First-principles data

tetragonal WTiRb2N4 [#82] by GGA-PBEsol → unit cell volume (16 atoms) 292.9 Å³